Computed values

Compound  Symmetry  Functional  Result
K2UHfN4  P2/m  r2SCAN shifted to the HSE06 gap  RI at 589 nm (close to the ab-plane normal) 2.23; nb(589 nm) 2.77; refractive index at 589 nm for light polarized at 3° to a 2.93
YTa(PO4)2(SO4)  Cc  r2SCAN shifted to the HSE06 gap  nb(589 nm) 1.66; n (λ = 589 nm, E at 4° to c) 1.66; refractive index at 589 nm nearly normal to the bc plane 1.68
C8H6ClNO  P21/c  r2SCAN+rVV10 shifted to the HSE06 gap  refractive index at 589 nm for light polarized at 29° to a 1.56; nb(589 nm) 1.85; n (λ = 589 nm, E at 27° to c) 2.10
MgGa4S7  Pmn21  r2SCAN shifted to the HSE06 gap  n (E ∥ a, λ = 589 nm) 2.39; nb(589 nm) 2.28; nc(589 nm) 2.31
Sr2Ca2Sb2O  I4/mmm  r2SCAN+rVV10 shifted to the HSE06 gap  no(589 nm) 3.16; nc(589 nm) 3.07
Mn2FeTa6O18  C2/m  r2SCAN+U shifted to the HSE06 gap  nb(589 nm) 2.33; n (λ = 589 nm, E at 54° to c) 2.35; refractive index at 589 nm for light polarized at 20° to a 2.37
Gd2CuO4  Cmce  r2SCAN shifted to the HSE06 gap  n (E ∥ a, λ = 589 nm) 2.00; nb(589 nm) 2.59; nc(589 nm) 2.59
C13H16N4O5  Cc  r2SCAN+rVV10 shifted to the HSE06 gap  refractive index at 589 nm for light polarized at 22° to a 1.60; nb(589 nm) 1.86; n (λ = 589 nm, E at 40° to c) 1.96
Lu(OH)2Cl  P21/m  r2SCAN+rVV10 shifted to the HSE06 gap  refractive index at 589 nm nearly normal to the bc plane 1.81; nb(589 nm) 1.87; n (λ = 589 nm, E at 6° to c) 1.88
BaAgAs  P-6m2  r2SCAN+rVV10 shifted to the HSE06 gap  no(589 nm) 4.46; nc(589 nm) 3.64
CsTlSnSe3  C2/m  r2SCAN+rVV10 shifted to the HSE06 gap  nb(589 nm) 2.58; nc(589 nm) 2.73; n(589 nm) for E ⊥ bc 2.92
AgC4PN4F2  Pbcm  r2SCAN shifted to the HSE06 gap  n (E ∥ a, λ = 589 nm) 1.59; nb(589 nm) 1.67; nc(589 nm) 1.60
La3YN4  P2/c  r2SCAN shifted to the HSE06 gap  n (λ = 589 nm, E at 33° to c) 2.68; refractive index at 589 nm for light polarized at 53° to a 2.75; nb(589 nm) 2.77
C17H15N3  P-1  r2SCAN+rVV10 shifted to the HSE06 gap  n (λ = 589 nm, E at 37° to c) 1.58; refractive index at 589 nm for light polarized at 19° to a 2.15; principal refractive index at 589 nm (47° from b) 2.20
KPaS3  R-3  r2SCAN+rVV10 shifted to the HSE06 gap  no(589 nm) 2.53; nc(589 nm) 2.25
CuSH  P21  r2SCAN+rVV10 shifted to the HSE06 gap  nb(589 nm) 2.33; RI at 589 nm (close to the ab-plane normal) 2.38; refractive index at 589 nm for light polarized at 6° to a 2.65
Sr3H5Cl  Cmcm  r2SCAN shifted to the HSE06 gap  n (E ∥ a, λ = 589 nm) 1.92; nb(589 nm) 1.92; nc(589 nm) 1.93
Cs2Na2ZnAs2  R-3m  r2SCAN+rVV10 shifted to the HSE06 gap  no(589 nm) 2.78; nc(589 nm) 3.46
C7H9NO  P21/c  r2SCAN+rVV10 shifted to the HSE06 gap  refractive index at 589 nm for light polarized at 14° to a 1.64; nb(589 nm) 1.77; n (λ = 589 nm, E at 17° to c) 1.90
PbGaBrCl4  C2/m  r2SCAN shifted to the HSE06 gap + spin-orbit coupling  nb(589 nm) 1.85; refractive index at 589 nm for light polarized at 27° to a 1.91; n (λ = 589 nm, E at 50° to c) 1.95
C6H11Cd2Cl5N2O3  P-1  r2SCAN+rVV10 shifted to the HSE06 gap  refractive index at 589 nm for light polarized at 41° to a 1.69; n (λ = 589 nm, E at 37° to c) 1.74; principal refractive index at 589 nm (24° from b) 1.78
IrSeBr  P3m1  r2SCAN shifted to the HSE06 gap + spin-orbit coupling  no(589 nm) 3.86; nc(589 nm) 3.25
K3ZnBr5  I4/mcm  r2SCAN+rVV10 shifted to the HSE06 gap  no(589 nm) 1.76; nc(589 nm) 1.77
TeS7Br2  Pnma  r2SCAN+rVV10 shifted to the HSE06 gap  n (E ∥ a, λ = 589 nm) 2.45; nb(589 nm) 2.61; nc(589 nm) 2.88